crystal	symmetry	method	result
C6H6BrNO	P21/c	r2SCAN+rVV10	unsigned quadrupole coupling constant (QCC) of N 1.63 MHz; max. NQR freq. (N) 1.32 MHz; Vzz(Br) 77.3 ×10²¹ V/m²; asymmetry parameter of the electric field gradient at Br 0.10; unsigned quadrupole coupling constant (QCC) of Br 577 MHz; max. NQR freq. (Br) 289 MHz
AlFeCu₂Sr₂O₇	Ima2	r2SCAN+U	unsigned quadrupole coupling constant (QCC) of Cu 49.3 MHz; max. NQR freq. (Cu) 24.6 MHz; Vzz(Fe) -10.1 ×10²¹ V/m²; asymmetry parameter of the electric field gradient at Fe 0.44; Vzz(Al) -2.73 ×10²¹ V/m²; asymmetry parameter of the electric field gradient at Al 0.08
In₂Cu₂PdNiTi₂	P-4m2	r2SCAN	unsigned quadrupole coupling constant (QCC) of Ni 0.516 MHz; max. NQR freq. (Ni) 0.258 MHz; Vzz(Pd) -0.26 ×10²¹ V/m²; asymmetry parameter of the electric field gradient at Pd 0.00; unsigned quadrupole coupling constant (QCC) of Pd 4.08 MHz; max. NQR freq. (Pd) 1.22 MHz
CH₄AgClN₂S	Pbca	r2SCAN+rVV10	unsigned quadrupole coupling constant (QCC) of S 32.5 MHz; max. NQR freq. (S) 16.3 MHz; Vzz(Cl) 5.46 ×10²¹ V/m²; asymmetry parameter of the electric field gradient at Cl 0.35; unsigned quadrupole coupling constant (QCC) of Cl 10.8 MHz; max. NQR freq. (Cl) 5.50 MHz